DFT results

237Np Mössbauer spectroscopy of HNp3S6 [Cmc21] was studied in DFT (r2SCAN), where its average Mössbauer isomer shift (IS) referenced to NpAl2 equals 8 mm/s.